Simulation summary

| formula | space group | system | theory | PBEsol work of adhesion W$_{ad}$ of the interface with Zn(0001) [J m-2] | wetting ratio W$_{ad}$/2γ with Zn(0001) (PBEsol) |
|---|---|---|---|---|---|
| TaVCr | Imma | partner: Zn(0001), face: (0 1 0) | PBEsol | 3.76 | 3.89 |